First-principles data

With HSE, we obtain for Y<sub>2</sub>BeO<sub>4</sub> in P2<sub>1</sub>/c a calculated minimum direct band gap of 6.18 eV.
With HSE, we obtain for Lu<sub>2</sub>CrO<sub>6</sub> in Pc a calculated minimum direct band gap of 3.24 eV.